Q: What does PBEsol+DMFT give for MgNi2Ga in P4/mmm, #123?
A: The Sommerfeld constant is 5.980 mJ/(mol K²).

Task: estimate the PBEsol+DMFT result for ordered NiSn1.25Ge0.75 in P-43m, #215 (uniaxial [001] strain of +1.6%).
Answer: Sommerfeld constant 2.295 mJ/(mol K²)

Q: What does PBEsol+DMFT give for MnCo(100) in Pmma, #51 (film 11.6 angstroms in thickness)?
A: The Sommerfeld constant is 11.774 mJ/(mol K²).

Q: What does PBEsol+DMFT give for Ta3Ti5 in R32, #155?
A: The Sommerfeld constant is 33.072 mJ/(mol K²).